| Formula | Space group | Case | Theory | Remark | Strain normal to the (0001) plane [%] |
|---|---|---|---|---|---|
| O3-NaCoO2 | R-3m | +1% biaxial strain in the (0001) plane | PBEsol | doubtful | -0.618 |
| Ti$_{3}$NiS$_{6}$ | R$\bar{3}$ | (0001)-plane biaxial strain: +0.8% | r2SCAN | - | -0.435 |
| KRhSe$_{2}$ | R3m | (0001)-plane biaxial strain: +1.5% | HSE06 | - | -1.141 |
| HfTiS$_{4}$ | P$\bar{3}$m1 | (0001)-plane biaxial strain: +3.6% | r²SCAN+D3(BJ) | - | -1.683 |
| Ba$_{2}$CuO$_{2}$F | R$\bar{3}$m | (0001)-plane biaxial strain: -1% | r2SCAN | - | 1.589 |